DFT-LDA gives In4GaP5 (I-4, no. 82) a volume of the conventional unit cell of 475.3 Å³ and a number of atoms in the cell of 20.
PET-OMat-S (machine-learned potential) gives Ge5Si7 (P3m1, no. 156) a volume of the conventional unit cell of 260.6 Å³, a number of formula units Z of 1 and a volume per atom of 21.71 Å³.